According to r2SCAN with HSE06 band edges, VN on GaAs (110) (remark: this method failed a lab check: a barrier's change between two contacts on one III–V crystal; this method failed a lab check: a barrier's change between two nitrides or other such compounds on Si or Ge) has an n-type SBH of 0.675 eV and a p-type SBH of 0.550 eV. According to r2SCAN, Mg2RhZn (space group Pm) has a hyperbolic bandwidth of 0.00 eV and a mean ε2 over 800–2500 nm (interband only, no Drude term) of 39. According to r2SCAN, Ti8Hf4Pd3AgS24 (space group P-31m) has a ρ_calc of 4.89 g/cm3, a formation energy ΔEcp relative to the most competing phases of 40 meV/atom, a crystal binding energy relative to isolated atoms of 5.15 eV/atom and a D(EF) of 0.26 per eV per atom. At the PBEsol level, SnSrK2S4 (space group I-42m) shows a second-order elastic constant C44 of -2.93 GPa. According to PBEsol, AgPd2V (space group P4/mmm) (remark: without LO-TO splitting) has a highest phonon wavenumber at q = 0 (without LO–TO splitting) of 276 cm⁻¹. According to r2SCAN+rVV10 with HSE06 band edges, the AlInN2 (100) [wurtzite (11-20)]/La2Si2O7 (001) heterojunction has a valence band discontinuity ΔEv (positive if higher in AlInN2) of 1.78 eV and a conduction band discontinuity ΔEc (positive if higher in AlInN2) of -2.66 eV. According to r2SCAN, PdRh2Te4 (space group C2/m) has a real dielectric function ε1(633 nm) of -6.3 and an imaginary dielectric function ε2(633 nm) of 21. According to r2SCAN+U shifted to the HSE06 gap, Sr6Co4O13 (space group C2/m) has a calculated onset energy in excess of the band gap Eg of 0.23 eV, an optical absorption edge at 10 μm⁻¹ (direct transitions only) of 2.41 eV, a direct absorption coefficient at 589 nm of 0.31 per μm and an ideal solar cell efficiency η (thickness L = 0.5 μm, direct absorption) of 17.6 %. According to a fit to the RPA's screening (on r2SCAN's bands), orthorhombic niobium oxide phosphate (space group Pnma) has a range-separation parameter of 1.24 Å⁻¹. At the r2SCAN level, BiSn5Y8 (space group I-4) shows an Y 4d PDOS at EF (states/eV/Y atom) of 1.03, a Sn 5s PDOS at EF (states/eV/Sn atom) of 0.006, a Sn 5p PDOS at EF (states/eV/Sn atom) of 0.065, a Bi 6s PDOS at EF (states/eV/Bi atom) of 0.007 and a Bi 6p PDOS at EF (states/eV/Bi atom) of 0.054. At the r2SCAN+U level, a neutral nickel monovacancy in bismuth nickel oxide (BiNiO3) (space group P-1) (Wyck. 1h, x/a = 0.5, y/b = 0.5, z/c = 0.5, Ni-rich chemical potentials) shows a Δμ_tot of 0.0 μ_B. According to r2SCAN with HSE06 band edges, an oxygen monovacancy in Y4Si2O7S3 (space group I41/amd) (crystallographic site 32i, (x, y, z) = (0.12, 0.11, 0.04)) (remark: further charges may be stable) has a (+2/0) CTL above the VBM of 1.52 eV and a (+2/0) CTL below the CBM of 2.01 eV.